LaNiP in P6$_3$/mmc by r²SCAN => bulk elastic modulus 113 GPa
SrRh2SnAs in P4/nmm by r²SCAN => bulk elastic modulus 112 GPa
BeCd2HgTe4 in I-42m by DFT-LDA => bulk elastic modulus 50 GPa
PdAuAg2Ga6 in P2 by MACE-MPA-0 (machine-learned potential) => bulk elastic modulus 63 GPa
GaAl2As3 in Cc by r²SCAN => bulk elastic modulus 75 GPa
TiAgZnAl in F-43m by GGA-PBEsol => bulk elastic modulus 121 GPa
Ti$_3$MoAl$_2$ in P-3m1 by r²SCAN => bulk elastic modulus 146 GPa
BaMn2P2 in I4/mmm by AM05 => bulk elastic modulus 92 GPa
Y$_2$RhSi$_3$ in Fmmm by r²SCAN => bulk elastic modulus 113 GPa
Sc2Al2Ge2C in I4/mmm by r²SCAN => bulk elastic modulus 108 GPa
La2Rh6BC in Fm-3m by MACE-MPA-0 (machine-learned potential) => bulk elastic modulus 163 GPa
MgAg$_2$Al$_2$ in C2/m by r²SCAN => bulk elastic modulus 84 GPa
TmTiGe in P4/nmm by r²SCAN => bulk elastic modulus 98 GPa
Zr$_3$C$_2$ in Fddd by r²SCAN => bulk elastic modulus 162 GPa
FeGaAl in Pmmm by r²SCAN => bulk elastic modulus 111 GPa
Ag2Al2Te3S in C2 by r2SCAN+rVV10 => bulk elastic modulus 52 GPa
hexagonal Laves phase YbOs$_2$ by r²SCAN => bulk elastic modulus 217 GPa
NaBC$_6$H$_3$F$_5$ in P2$_1$ by r2SCAN+rVV10 => bulk elastic modulus 18 GPa
Ni$_4$O$_3$(OH)$_2$ in P-3m1 by r2SCAN+U+rVV10 => bulk elastic modulus 125 GPa
MgB$_2$O$_4$ in C2/c by DFT-LDA => bulk elastic modulus 177 GPa
Cu3NbTe4 in I-42m by PET-OMAD-S (machine-learned potential) => bulk elastic modulus 61 GPa
YAl$_2$ in Fd-3m by GGA-PBE => bulk elastic modulus 80 GPa; vs measured: bulk modulus 80 GPa
PdPtCuAl in Pmmm by r²SCAN => bulk elastic modulus 197 GPa
Ba$_2$Co$_3$F$_{10}$ in C2/m by r2SCAN+U => bulk elastic modulus 75 GPa
Sr$_3$CrNb$_2$O$_9$ in P-3m1 by r2SCAN+U => bulk elastic modulus 181 GPa
Al$_4$SeS$_3$H$_4$ in P1 by HSE06+D3(BJ) => bulk elastic modulus 19 GPa
Lu3MgZrN5 in P3m1 by r²SCAN => bulk elastic modulus 181 GPa
antifluorite K2Se in Fm-3m by r2SCAN+rVV10 => bulk elastic modulus 19 GPa
LaGeBO5 in P31 by r²SCAN => bulk elastic modulus 143 GPa
CoAuSb$_2$ in P-3m1 by r²SCAN => bulk elastic modulus 97 GPa
alpha-CsCl by r2SCAN+rVV10, Reuss's bound at 300 K => bulk elastic modulus 18 GPa; vs measured: bulk modulus 18.27 GPa (cesium chloride, single crystal, from stiffness constants)
Ag$_2$MgTeSe$_4$ in Imma by r²SCAN => bulk elastic modulus 65 GPa